## ZnBeSe2 (P-4m2)
r²SCAN results
single-axis rms displacement u_rms (Zn, 298 K): 0.100 Å
single-axis rms displacement u_rms (Be, 298 K): 0.101 Å
single-axis rms displacement u_rms (Se, 298 K): 0.084 Å

## Tm4RhIn (F-43m)
r²SCAN results
single-axis rms displacement u_rms (Tm, 298 K): 0.092 Å
single-axis rms displacement u_rms (Rh, 298 K): 0.096 Å
single-axis rms displacement u_rms (In, 298 K): 0.091 Å